Calculated properties

SrAl2O4 in P21, at 300 K by r2SCAN meta-GGA => phonon frequency at which cumulative κ_lat reaches 50% of the total 50 cm-1, phonon frequency at which cumulative κ_lat reaches 90% of the total 342 cm-1
BiCoRuO6 in P312, 300 K by r²SCAN+U => phonon frequency at which cumulative κ_lat reaches 50% of the total 68 cm-1, phonon frequency at which cumulative κ_lat reaches 90% of the total 270 cm-1
InSbSe in Cm, at 300 K by r²SCAN+rVV10 => phonon frequency at which cumulative κ_lat reaches 50% of the total 30 cm-1, phonon frequency at which cumulative κ_lat reaches 90% of the total 69 cm-1
scheelite lithium yttrium tetrafluoride, 600 K by r2SCAN meta-GGA => phonon frequency at which cumulative κ_lat reaches 50% of the total 58 cm-1, phonon frequency at which cumulative κ_lat reaches 90% of the total 202 cm-1
anorpiment (arsenious sulfide), 300 K by r²SCAN+rVV10 => phonon frequency at which cumulative κ_lat reaches 50% of the total 33 cm-1, phonon frequency at which cumulative κ_lat reaches 90% of the total 142 cm-1
CdSiSb2 in I-42d, at 600 K by r²SCAN+rVV10 => phonon frequency at which cumulative κ_lat reaches 50% of the total 26 cm-1, phonon frequency at which cumulative κ_lat reaches 90% of the total 91 cm-1
copper magnesium tin selenide in I-4, 300 K by r2SCAN meta-GGA => phonon frequency at which cumulative κ_lat reaches 50% of the total 25 cm-1, phonon frequency at which cumulative κ_lat reaches 90% of the total 63 cm-1
CsGdMo2O8 in P2/c, at 300 K by r2SCAN meta-GGA => phonon frequency at which cumulative κ_lat reaches 50% of the total 63 cm-1, phonon frequency at which cumulative κ_lat reaches 90% of the total 402 cm-1
CaIn2Se4 in Cccm, 600 K by r²SCAN+rVV10 => phonon frequency at which cumulative κ_lat reaches 50% of the total 35 cm-1, phonon frequency at which cumulative κ_lat reaches 90% of the total 104 cm-1
Sr2ZnBiSb in Cmc21, 600 K by r²SCAN+rVV10 => phonon frequency at which cumulative κ_lat reaches 50% of the total 29 cm-1, phonon frequency at which cumulative κ_lat reaches 90% of the total 94 cm-1
GeV2O6 in P-1, 300 K by r²SCAN+U => phonon frequency at which cumulative κ_lat reaches 50% of the total 96 cm-1, phonon frequency at which cumulative κ_lat reaches 90% of the total 280 cm-1
Sr2MnTiO6 in Fm-3m, 300 K by r²SCAN+U => phonon frequency at which cumulative κ_lat reaches 50% of the total 138 cm-1, phonon frequency at which cumulative κ_lat reaches 90% of the total 360 cm-1
ordered ZnSe0.25S0.75 in R3m, 600 K by r2SCAN meta-GGA => phonon frequency at which cumulative κ_lat reaches 50% of the total 43 cm-1, phonon frequency at which cumulative κ_lat reaches 90% of the total 97 cm-1
Mn2SnS6 in C2/m, at 600 K by r²SCAN+rVV10 => phonon frequency at which cumulative κ_lat reaches 50% of the total 65 cm-1, phonon frequency at which cumulative κ_lat reaches 90% of the total 144 cm-1
MnVF4 in P21/c, 300 K by r²SCAN+U => phonon frequency at which cumulative κ_lat reaches 50% of the total 76 cm-1, phonon frequency at which cumulative κ_lat reaches 90% of the total 186 cm-1
La3MnGaSe7 in P63, at 300 K by r²SCAN+rVV10 => phonon frequency at which cumulative κ_lat reaches 50% of the total 29 cm-1, phonon frequency at which cumulative κ_lat reaches 90% of the total 77 cm-1
ordered Ge0.125Si0.875O2 in P3121, 600 K by r2SCAN meta-GGA => phonon frequency at which cumulative κ_lat reaches 50% of the total 53 cm-1, phonon frequency at which cumulative κ_lat reaches 90% of the total 243 cm-1
CuNiP2O7 in C2, 300 K by r²SCAN+U => phonon frequency at which cumulative κ_lat reaches 90% of the total 379 cm-1
langasite-type barium niobium gallium silicate, 300 K by r2SCAN meta-GGA => phonon frequency at which cumulative κ_lat reaches 50% of the total 46 cm-1, phonon frequency at which cumulative κ_lat reaches 90% of the total 159 cm-1
trizirconium tetranitride in R-3m, 300 K by r2SCAN meta-GGA => phonon frequency at which cumulative κ_lat reaches 50% of the total 104 cm-1, phonon frequency at which cumulative κ_lat reaches 90% of the total 366 cm-1
HfVBr6 in P-31m, 300 K by r²SCAN+U+rVV10 => phonon frequency at which cumulative κ_lat reaches 50% of the total 35 cm-1, phonon frequency at which cumulative κ_lat reaches 90% of the total 73 cm-1
ScZrMoO6 in P42nm, at 600 K by r²SCAN+U => phonon frequency at which cumulative κ_lat reaches 50% of the total 88 cm-1, phonon frequency at which cumulative κ_lat reaches 90% of the total 251 cm-1
Gd2SiO4Te in Pbcm, 600 K by r2SCAN meta-GGA => phonon frequency at which cumulative κ_lat reaches 50% of the total 60 cm-1, phonon frequency at which cumulative κ_lat reaches 90% of the total 272 cm-1
cubic dicalcium silicide, 600 K by r2SCAN meta-GGA => phonon frequency at which cumulative κ_lat reaches 50% of the total 89 cm-1, phonon frequency at which cumulative κ_lat reaches 90% of the total 170 cm-1
BaAs in P-62m, 300 K by r²SCAN+rVV10 => phonon frequency at which cumulative κ_lat reaches 50% of the total 41 cm-1, phonon frequency at which cumulative κ_lat reaches 90% of the total 89 cm-1
tribarium tungstate in R-3, 300 K by r2SCAN meta-GGA => phonon frequency at which cumulative κ_lat reaches 50% of the total 35 cm-1, phonon frequency at which cumulative κ_lat reaches 90% of the total 103 cm-1
BaLa2Ta2N6 in I4/mmm, 600 K by r2SCAN meta-GGA => phonon frequency at which cumulative κ_lat reaches 50% of the total 85 cm-1, phonon frequency at which cumulative κ_lat reaches 90% of the total 462 cm-1
Sr3Y2UP6 in C2/m, at 300 K by r²SCAN+rVV10 => phonon frequency at which cumulative κ_lat reaches 50% of the total 58 cm-1, phonon frequency at which cumulative κ_lat reaches 90% of the total 111 cm-1
MnFe(PO4)2 in Pmn21, 600 K by r²SCAN+U => phonon frequency at which cumulative κ_lat reaches 50% of the total 68 cm-1, phonon frequency at which cumulative κ_lat reaches 90% of the total 215 cm-1
CaSO4 in P6422, at 300 K by r2SCAN meta-GGA => phonon frequency at which cumulative κ_lat reaches 50% of the total 62 cm-1, phonon frequency at which cumulative κ_lat reaches 90% of the total 179 cm-1
NaGe2VO6 in C2/c, at 300 K by r²SCAN+U => phonon frequency at which cumulative κ_lat reaches 50% of the total 72 cm-1, phonon frequency at which cumulative κ_lat reaches 90% of the total 209 cm-1
Sr6ScAl(BO3)6 in R-3, at 600 K by r2SCAN meta-GGA => phonon frequency at which cumulative κ_lat reaches 50% of the total 61 cm-1, phonon frequency at which cumulative κ_lat reaches 90% of the total 178 cm-1